1. CuGa₂O₄ (I4₁/amd, tetragonal): r2SCAN+U average Bader volume of Cu 10.8 Å^3, average Bader volume of Ga 6.9 Å^3, average Bader volume of O 11.7 Å^3
2. Rb₆Au₃ICl₂ (C2/m, monoclinic): r2SCAN+rVV10 average Bader volume of Rb 29.4 Å^3, average Bader volume of Au 52.1 Å^3, average Bader volume of I 58.5 Å^3, average Bader volume of Cl 41.8 Å^3
3. NbRh₄Ga₃ (Pmma, orthorhombic): r²SCAN average Bader volume of Nb 12.3 Å^3, average Bader volume of Rh 16.7 Å^3, average Bader volume of Ga 11.7 Å^3
4. Cu₃Sn (R-3m, rhombohedral): r²SCAN average Bader volume of Cu 12.7 Å^3, average Bader volume of Sn 19.8 Å^3
5. C₅H₁₁NO₅S (P-1, triclinic): r2SCAN+rVV10 average Bader volume of C 7.1 Å^3, average Bader volume of H 5.6 Å^3, average Bader volume of O 15.7 Å^3, average Bader volume of N 13.5 Å^3, average Bader volume of S 4.0 Å^3
6. ordered Li₃Mg₁.₅Zn₀.₅ (P2₁/m, monoclinic): r²SCAN average Bader volume of Li 4.1 Å^3, average Bader volume of Mg 39.0 Å^3, average Bader volume of Zn 46.3 Å^3
7. VRh₂Ir₈ (C2/m, monoclinic): r²SCAN average Bader volume of V 8.3 Å^3, average Bader volume of Rh 13.1 Å^3, average Bader volume of Ir 14.9 Å^3
8. Sc2Ni2BiSb (Pm): r²SCAN average Bader volume of Sc 11.5 Å^3, average Bader volume of Ni 17.1 Å^3, average Bader volume of Bi 30.1 Å^3, average Bader volume of Sb 28.6 Å^3
9. Y₅PtIn₂ (Pbam, orthorhombic): r²SCAN average Bader volume of Y 18.9 Å^3, average Bader volume of Pt 41.2 Å^3, average Bader volume of In 42.4 Å^3
10. Li2AuTl (F-43m): r²SCAN average Bader volume of Li 3.9 Å^3, average Bader volume of Au 33.3 Å^3, average Bader volume of Tl 30.3 Å^3
11. ZrTi5Ru6 (Immm): r²SCAN average Bader volume of Zr 12.1 Å^3, average Bader volume of Ti 9.3 Å^3, average Bader volume of Ru 20.1 Å^3
12. KNa₃TiO₄ (P-1, triclinic): r²SCAN average Bader volume of K 21.3 Å^3, average Bader volume of Na 9.1 Å^3, average Bader volume of Ti 8.5 Å^3, average Bader volume of O 21.0 Å^3
13. ScCo₄Al (F-43m, cubic): r²SCAN average Bader volume of Sc 10.0 Å^3, average Bader volume of Co 14.1 Å^3, average Bader volume of Al 11.0 Å^3
14. Tl3ScCr2Se6 (C2/m): r²SCAN average Bader volume of Tl 28.7 Å^3, average Bader volume of Sc 10.9 Å^3, average Bader volume of Cr 11.2 Å^3, average Bader volume of Se 29.0 Å^3
15. CsTlAg₂Cl₄ (I222, orthorhombic): r2SCAN+rVV10 average Bader volume of Cs 33.5 Å^3, average Bader volume of Tl 31.2 Å^3, average Bader volume of Ag 24.4 Å^3, average Bader volume of Cl 29.9 Å^3
16. C10H16CuIN4Se2 (C2/c): r2SCAN+rVV10 average Bader volume of N 10.8 Å^3, average Bader volume of H 6.5 Å^3, average Bader volume of Cu 18.8 Å^3, average Bader volume of C 9.5 Å^3, average Bader volume of Se 33.3 Å^3, average Bader volume of I 53.7 Å^3
17. K₂Al₂As₂O₇ (P-3m1, trigonal): r²SCAN average Bader volume of K 19.1 Å^3, average Bader volume of Al 3.6 Å^3, average Bader volume of As 21.1 Å^3, average Bader volume of O 17.6 Å^3
18. K₂SrCeTe₄ (P2/m, monoclinic): r2SCAN+rVV10 average Bader volume of K 22.8 Å^3, average Bader volume of Sr 20.4 Å^3, average Bader volume of Ce 21.8 Å^3, average Bader volume of Te 53.6 Å^3
19. TiAg₃Zn₄ (P4/mmm, tetragonal): r²SCAN average Bader volume of Ti 12.3 Å^3, average Bader volume of Ag 17.6 Å^3, average Bader volume of Zn 14.8 Å^3
20. La₃GaCrS₇ (P6₃, hexagonal): r²SCAN average Bader volume of La 20.9 Å^3, average Bader volume of Ga 11.8 Å^3, average Bader volume of Cr 10.7 Å^3, average Bader volume of S 27.1 Å^3
21. Pd₄AlSi (Pnma, orthorhombic): r²SCAN average Bader volume of Pd 17.7 Å^3, average Bader volume of Al 6.0 Å^3, average Bader volume of Si 10.4 Å^3
22. PuZn₂ (Fd-3m, cubic): r²SCAN average Bader volume of Pu 22.4 Å^3, average Bader volume of Zn 17.0 Å^3
23. In₅Sn₂Bi (Pbam, orthorhombic): r²SCAN average Bader volume of In 26.8 Å^3, average Bader volume of Sn 30.7 Å^3, average Bader volume of Bi 36.9 Å^3
24. Fr2NaSb (P63/mmc): r2SCAN+rVV10 average Bader volume of Fr 49.1 Å^3, average Bader volume of Na 14.1 Å^3, average Bader volume of Sb 71.8 Å^3